{"compound": "LaScZn4", "space_group": "P6/mmm", "method": "DFT-r2SCAN", "intraband plasma frequency [eV]": 3.64, "root mean square (RMS) electron velocity on the Fermi surface [×10⁵ m/s]": 4.17, "ρλ [×10⁻¹⁶ Ω m²]": 16.6, "smallest intraband plasma frequency [eV]": 3.18, "largest intraband plasma frequency [eV]": 3.85, "ρλ along the most favorable axis [×10⁻¹⁶ Ω m²]": 15.7}
{"compound": "RbPt2S3", "space_group": "R-3m", "system": "at 300 K", "method": "DFT-r2SCAN", "lattice thermal conductivity [W/m-K]": 2.6, "isotopically pure κph [W/m-K]": 2.7, "κph with boundary scattering for 100 nm grains [W/m-K]": 2.0, "thermal diffusivity of the lattice [mm²/s]": 1.7, "isochoric heat capacity Cv [MJ/(m³ K)]": 1.53, "heat-capacity-weighted mean anharmonic linewidth relative to frequency (%)": 1.3}
{"compound": "C4H2ON3ClF6", "space_group": "P-1", "method": "r²SCAN+D4", "K0 [GPa]": 11}
{"compound": "Mn2PtSe6", "space_group": "C2/m", "method": "r²SCAN+rVV10", "magnetization M [μ_B/atom]": 0.0}
{"compound": "Ba2TaO4", "space_group": "I4/mmm", "system": "at 4 GPa", "method": "DFT-PBEsol", "remark": "without LO-TO splitting", "highest Γ-point phonon frequency [cm⁻¹]": 594}
{"compound": "I-42m Ag2ZnSnS4(110)/Pmn21 Cu2CdSiS4(010) junction", "method": "r²SCAN+rVV10", "work of separation W_sep [J m⁻²]": 0.47, "d_min (film–substrate) [Å]": 2.27, "interfacial dipole shift [eV]": 0.25}
{"compound": "MgSc2Cu", "space_group": "P4/mmm", "method": "DFT (LDA)", "volume [Å³ per atom]": 19}
{"compound": "Y8Ge3Te4Se", "space_group": "R-3m", "method": "r²SCAN+rVV10", "imaginary dielectric function ε2 (interband only) at 3 eV": 7.2, "imaginary dielectric function ε2 (interband only) at 5 eV": 9.9}